Simulation summary

GGA-PBEsol predicts that Ag4Au2TaNbSe3S5 (Pm) has a unit cell volume of 424.4 Å³ and a number of formula units Z of 1.
PET-OMAD-S (machine-learned potential) predicts that Ag3BiSe4 (C2/m) has a unit cell volume of 355.3 Å³, a number of atoms in the cell of 16 and a volume per atom of 22.21 Å³.
HSEsol gives rock-salt PbSe (#225) a unit cell volume (Z = 4) of 226.5 Å³.
PET-OMat-S (machine-learned potential) predicts that orthorhombic Mn2SSe (#21) (remark: doubtful) has a unit cell volume of 194.0 Å³, a number of formula units Z of 2 and a volume per atom of 24.25 Å³.
LDA predicts that rhombohedral CsLiNb2O6 (#146) (remark: doubtful: this method may have relaxed the cell to another structure than the given one) has a unit cell volume (hexagonal axes) of 489.7 Å³ and a number of formula units Z of 3.
r²SCAN gives tetragonal CaPtP (#109) a unit cell volume of 707.8 Å³ and a number of atoms in the cell of 36.
GGA-PBEsol predicts that monoclinic Ag3Zn3Ga2 (#12) has a unit cell volume of 252.8 Å³ and a number of atoms in the cell of 16.
r²SCAN predicts that monoclinic Sb2O5 (#15) has a unit cell volume of 322.8 Å³, a number of atoms in the cell of 28 and a volume per atom of 11.53 Å³.
optB86b-vdW predicts that γ-Si3N4 has a unit cell volume of 469.5 Å³ and a number of atoms in the cell of 56.
r2SCAN+U gives K2NaCrF6 (Fm-3m) a unit cell volume (40 atoms) of 559.2 Å³ and a volume per atom of 13.98 Å³.
r²SCAN predicts that Cs4MgBi2 (Pbca) has a unit cell volume (Z = 4) of 1503 Å³.
SevenNet-l3i5 (machine-learned potential) gives monoclinic Pb2ZnSnTe4 (#10) a unit cell volume (Z = 1) of 254.5 Å³.
GGA-PBE predicts that Ba2SrTi3O9 (P-3m1) has a unit cell volume of 190.9 Å³ and a number of atoms in the cell of 15.
r²SCAN gives monoclinic La2Pd4Pt2In (#12) a unit cell volume of 360.7 Å³ and a number of formula units Z of 2.
r²SCAN gives NbSbO5 (Cc) a unit cell volume (Z = 4) of 393.4 Å³ and a volume per atom of 14.05 Å³.
r²SCAN gives orthorhombic YRu2GeSi (#42) a unit cell volume of 341.2 Å³ and a number of atoms in the cell of 20.
revTPSS gives cubic IrGa2 (#225) a unit cell volume of 200.9 Å³ and a number of formula units Z of 4.
r2SCAN+D3(BJ) predicts that orthorhombic Al2SSe2 (#44) has a unit cell volume of 236.6 Å³, a number of atoms in the cell of 10 and a volume per atom of 23.66 Å³.
PET-OMAD-S (machine-learned potential) gives zinc-blende HfC a unit cell volume (8 atoms) of 125.0 Å³ and a volume per atom of 15.63 Å³.
GGA-PBE predicts that 3R-CuCrO2 has a unit cell volume (hexagonal axes, 12 atoms) of 132.4 Å³ and a volume per atom of 11.03 Å³.
PET-OMat-S (machine-learned potential) predicts that monoclinic ordered IrGe0.25Si0.75 (#6) has a unit cell volume (8 atoms) of 119.5 Å³.
r²SCAN gives Mn2Fe3Co6Ge (Immm) a unit cell volume (24 atoms) of 276.5 Å³.
mBEEF gives PdNi2Ga (P4/mmm) a unit cell volume of 48.75 Å³, a number of atoms in the cell of 4 and a volume per atom of 12.19 Å³.
MACE-MPA-0 (machine-learned potential) predicts that cubic KLaTiBiO6 (#216) has a unit cell volume of 564.7 Å³ and a number of atoms in the cell of 40.
PET-OMAD-S (machine-learned potential) predicts that tetragonal Sc3Ru2Al (#123) has a unit cell volume of 101.5 Å³ and a number of formula units Z of 1.
r²SCAN gives tetragonal BaPdAgGe2 (#119) a unit cell volume (Z = 2) of 220.1 Å³.
GGA-PBE gives monoclinic ordered Sn0.5Si0.5O2 (#5) a unit cell volume of 451.5 Å³ and a number of atoms in the cell of 24.
r²SCAN gives La2RuSi (Amm2) a unit cell volume (Z = 2) of 201.6 Å³.
BEEF-vdW gives orthorhombic CuBiTe (#31) a unit cell volume (Z = 2) of 161.1 Å³.
r²SCAN predicts that CaPdZn3 (Cmcm) has a unit cell volume (20 atoms) of 372.8 Å³.
GGA-PBEsol predicts that orthorhombic CrMo2B12 (#71) has a unit cell volume of 241.5 Å³ and a number of atoms in the cell of 30.
HSE06+D3 gives trigonal GaSF (#156) a unit cell volume (3 atoms) of 58.76 Å³.